First-principles data

r²SCAN gives monoclinic BIn2 (P21/m, #11) a cell volume of 1467 Å³ and a number of formula units Z of 24. r2SCAN+U predicts that FeGeO3 clinopyroxene (C2/c) has a unit cell volume (40 atoms) of 459.2 Å³ and a volume per atom of 11.48 Å³. HSE predicts that tetragonal CaGe2PdRh (I-4m2, #119) has a volume of the unit cell (Z = 2) of 181.4 Å³. r²SCAN gives Gd2Cu9Al8 (R-3m) a conventional cell volume (hexagonal axes, 57 atoms) of 844.2 Å³ and a volume per atom of 14.81 Å³. r²SCAN gives SrAgTeF (P4/nmm) a unit cell volume (Z = 2) of 182.0 Å³ and a volume per atom of 22.75 Å³. r²SCAN predicts that monoclinic BaCrS3 (Cm, #8) has a cell volume (Z = 4) of 446.8 Å³. r2SCAN+U predicts that monoclinic Ba4O12Pu3Sr (C2/m, #12) has a volume of the conventional unit cell of 680.0 Å³ and a number of formula units Z of 2. optB88-vdW predicts that monoclinic LaPd (P21/m, #11) has a unit-cell volume of 104.6 Å³ and a number of formula units Z of 2. r²SCAN predicts that LaGa2 (I41/amd) has a unit cell volume (12 atoms) of 285.7 Å³. GGA-PBEsol gives SrMg2As2 (I4/mmm) a conventional cell volume of 237.7 Å³ and a number of atoms in the cell of 10. GGA-PBEsol gives rhombohedral As3Bi4Sb (R3m, #160) a cell volume V (hexagonal axes, 24 atoms) of 690.0 Å³. vdW-DF-cx predicts that monoclinic Ge5I2Te4 (C2, #5) has a volume of the conventional unit cell (Z = 2) of 632.5 Å³. r²SCAN gives monoclinic AgCaPtSr (C2, #5) a unit-cell volume (8 atoms) of 211.8 Å³. PET-MAD-S 1.6 (machine-learned potential) gives CrB-type nickel monoboride a volume of the unit cell (Z = 4) of 63.06 Å³. r²SCAN predicts that orthorhombic Ba2GeS4 (Pnma, #62) has a unit cell volume of 771.4 Å³, a number of atoms in the cell of 28 and a volume per atom of 27.55 Å³. r²SCAN gives tetragonal AsGaIn2Sb2 (P-4m2, #115) a conventional cell volume (12 atoms) of 369.7 Å³ and a volume per atom of 30.80 Å³. r²SCAN gives trigonal AsB5InSb5 (P3m1, #156) a cell volume (12 atoms) of 236.4 Å³. HSE predicts that NaTlO (P4/nmm) has a volume of the conventional unit cell (Z = 2) of 119.9 Å³. r²SCAN predicts that cubic Au2GeZn (Fm-3m, #225) has a unit-cell volume (16 atoms) of 273.7 Å³ and a volume per atom of 17.11 Å³. MACE-MPA-0 (machine-learned potential) gives tetragonal AlNSc2Zr (P4/mmm, #123) a cell volume (5 atoms) of 86.03 Å³. PET-OMAD-S (machine-learned potential) gives A15 GeV3 (Pm-3n, #223) a unit cell volume (8 atoms) of 104.0 Å³ and a volume per atom of 13.00 Å³. GGA-PBEsol predicts that delta-Al3Ni2 has a unit cell volume (Z = 1) of 67.43 Å³ and a volume per atom of 13.49 Å³. r²SCAN gives tetragonal C2NNb2Sc (I4/mmm, #139) a unit cell volume of 135.2 Å³ and a number of formula units Z of 2. GGA-PBEsol predicts that tetragonal Co2Ni3Pt2 (I4/mmm, #139) has a cell volume (Z = 2) of 166.7 Å³. r²SCAN gives LuInTa2O8 (Cm) a volume of the unit cell (24 atoms) of 347.7 Å³. GGA-PBEsol predicts that monoclinic BiGe2Sc3Te8 (Pm, #6) has a cell volume of 430.7 Å³ and a number of atoms in the cell of 14. r²SCAN predicts that NiAs-type PtSb (P63/mmc) has a unit cell volume (4 atoms) of 83.53 Å³. PET-OMat-S (machine-learned potential) predicts that orthorhombic Au3Mg5 (Cmmm, #65) has a volume of the conventional unit cell (Z = 2) of 301.8 Å³ and a volume per atom of 18.86 Å³. r²SCAN gives Y5HfRh6 (Immm) a volume of the conventional unit cell (Z = 2) of 467.3 Å³. r2SCAN+U predicts that monoclinic Cr2NbO14SbY4 (C2, #5) has a volume of the conventional unit cell (88 atoms) of 1060 Å³. GGA-PBE predicts that cubic Al2CoRu (Fm-3m, #225) has a cell volume V (16 atoms) of 202.2 Å³. GGA-PBEsol gives orthorhombic Mo4NbW (Cmm2, #35) a cell volume (Z = 2) of 188.5 Å³.